r2SCAN predicts that Ag5NiSn2 (Pmm2) has a cell volume V of 142.0 Å³ and a number of formula units Z of 1.
PBEsol predicts that rock-salt LaAs (Fm-3m) has a conventional cell volume of 228.2 Å³ and a number of atoms in the cell of 8.
r²SCAN+rVV10 gives Cr2 V1 (Fd3̄m) a cell volume (Z = 8) of 294.0 Å³.
HSE06 predicts that F3 Ge1 (Fm3̄m) has a volume of the conventional unit cell (32 atoms) of 528.0 Å³.